Simulation summary

1. copper(II) selenite (P-1, No. 2): r²SCAN energy above hull 0.0 meV/atom, cohesive energy 3.78 eV/atom, density 4.67 g/cm³
2. Cd2O3H2 (P-3m1, No. 164): r2SCAN+rVV10 hole mass (in the ab plane) 1.6 m_e, hole mass (along c) 9.6 m_e